Calculated properties

At the DFT-r2SCAN level, recoil-free γ-ray resonance absorption by iridium-193 in orthorhombic CeIrSi$_{2}$ in Cmcm, orthorhombic shows an Ir Mössbauer isomer shift with respect to iridium metal of 1.09 mm/s.

At the DFT-r2SCAN level, recoil-free γ-ray resonance absorption by iridium-193 in rhombohedral KSr$_{3}$IrO$_{6}$ in R$\bar{3}$c, rhombohedral shows an Ir Mössbauer isomer shift with respect to iridium metal of -0.05 mm/s.

At the DFT-r2SCAN level, recoil-free γ-ray resonance absorption by iridium-193 in tetragonal CeIrIn$_{5}$ in P4/mmm, tetragonal shows an Ir Mössbauer isomer shift with respect to iridium metal of -0.76 mm/s.

According to DFT-r2SCAN, recoil-free γ-ray resonance absorption by iridium-193 in tetragonal BaIrAgGa$_{2}$ in P4/mmm, tetragonal has an Ir Mössbauer isomer shift with respect to iridium metal of 0.33 mm/s.

At the DFT-r2SCAN level, recoil-free γ-ray resonance absorption by iridium-193 in rhombohedral BaLa$_{2}$Ir in R$\bar{3}$m, rhombohedral shows an Ir Mössbauer isomer shift with respect to iridium metal of 3.69 mm/s.

According to DFT-r2SCAN, the 193Ir Mössbauer spectrum of YIrB in P-6m2 has an Ir Mössbauer isomer shift with respect to iridium metal of 2.13 mm/s.

According to DFT-r2SCAN, recoil-free γ-ray resonance absorption by iridium-193 in orthorhombic TaMnIrPt in Pmmm, orthorhombic has an Ir Mössbauer isomer shift with respect to iridium metal of 0.62 mm/s.

At the DFT-r2SCAN level, recoil-free γ-ray resonance absorption by iridium-193 in cubic La$_{5}$Ir$_{3}$Al$_{2}$ in I2$_{1}$3, cubic shows an Ir Mössbauer isomer shift with respect to iridium metal of 2.05 mm/s.